Ba4Sb4Si [P4_2/nmc] was studied in HSE06, where its theoretical smallest direct gap equals 0.54 eV, its theoretical electronic band gap E_g with SOC included equals 0.35 eV and its theoretical lowest direct energy gap with spin–orbit effects equals 0.39 eV.

Fe3Li3O8 [C2/m] was studied in r2SCAN+U, where its theoretical smallest direct gap equals 0.88 eV.

Na2Te [Fm-3m] was studied in HSE06, where its theoretical smallest direct gap equals 2.93 eV, its theoretical electronic band gap E_g with SOC included equals 2.67 eV and its theoretical lowest direct energy gap with spin–orbit effects equals 2.67 eV.

Within HSE06, SrPb2CrF8 [P-1] is found to have a theoretical smallest direct gap of 3.92 eV and a theoretical electronic band gap E_g with SOC included of 3.48 eV.